CdS (R3m), electrons by r²SCAN+SOC → largest ratio of power factor to scattering time at room temperature 1.6 ×10¹⁰ W/(m K² s), largest ratio of power factor to scattering time at 600 K 4.4 ×10¹⁰ W/(m K² s), largest ratio of power factor to scattering time at 900 K 7.9 ×10¹⁰ W/(m K² s)
monoclinic NaInSn2F8 (P2/m) by r²SCAN+SOC → r²SCAN bandgap including SOC 3.20 eV
monoclinic HgN2Br2 (C2/m) by r²SCAN+rVV10 → theoretical minimum direct band gap with spin-orbit coupling 3.28 eV
triclinic WTiZrSnS8 (P-1) by r²SCAN → softest optical mode frequency at q = 0 (negative if unstable) 31.29 cm^-1
monoclinic Cu2ZnSnSe3Te (Cm) by HSEsol+SOC (remark: doubtful) → theoretical E_g 0.33 eV
MgRu2O6 (P321), at 600 K by r²SCAN → frequency at which the normalised accumulated lattice thermal conductivity reaches 50% 78 cm^-1, frequency at which the normalised accumulated lattice thermal conductivity reaches 90% 178 cm^-1
WMo2Se2S4 (P3m1) by HSE06+D3 → theoretical min. direct gap 1.20 eV, theoretical fundamental gap including spin–orbit effects 0.95 eV, mass density 7.01 g/cm³, E_compound − E_competing phases 37 meV atom⁻¹
monoclinic PtSeS (C2/m) by r²SCAN+rVV10 → E_above_hull 15 meV atom⁻¹, cohesion energy 4.40 eV atom⁻¹, mass density 7.93 g/cm³, formation energy with SOC -0.427 eV atom⁻¹
monoclinic La2Au (C2/m) by r²SCAN → unscreened intraband plasma energy 3.11 eV, smallest eigenvalue of the unscreened plasma frequency tensor 2.83 eV, position of the lowest plasmon resonance 10.87 eV, quasi-static Q_LSPR (−ε_1/ε_2) at 633 nm 0.72, opaque-surface solar absorptance α_sol 32 %, T_vis of a 10 nm film 26 %
MnCuAuGa (F-43m) by r²SCAN → ε_2^inter(0.5 eV) 37, ε_2^inter(0.75 eV) 17, ε_2^inter(1 eV) 12, ε_2^inter(1.25 eV) 12, ε_2^inter(1.5 eV) 25, ε_2^inter(2 eV) 9.4
orthorhombic Sr3(BO3)2 (Pnnm) by r²SCAN → electron effective mass m* 0.54 m_e
monoclinic Ca2IrSn2 (C2/m) by r²SCAN → CIE L* 71, color coordinate a* 2, colour coordinate b* -3, CIE 1976 a,b chroma 4
cubic ordered AlSb0.125As0.875 (F-43m), Al vacancy defect (v_Al), 16e site (0.13, 0.13, 0.13) by HSE06 (remark: further charges may be stable) → transition level ε(2−/3−) measured from the VBM 1.63 eV, transition level ε(2−/3−) measured down from the CBM 0.06 eV
monoclinic LiCuZrSe3 (P21/m) by HSE06 → theoretical min. direct gap 0.88 eV, theoretical fundamental gap including spin–orbit effects 0.81 eV
orthorhombic Tl4O4ClFI2 (Fmm2) by vdW-DF2 → cell volume per atom 25.3 A^3/atom
orthorhombic Ga2Se2S (Imm2), temperature: 300 K by r²SCAN+rVV10 → phonon thermal conductivity 10 W/mK, phonon thermal conductivity of the isotopically pure crystal 10 W/mK, phonon thermal conductivity for a grain size of 100 nm 5.8 W/mK, thermal diffusivity α (lattice only) 6.2 mm²/s, volumetric specific heat at constant volume 1.62 MJ/(m³ K), anharmonic phonon line width in % of frequency (heat-capacity-weighted average) 0.82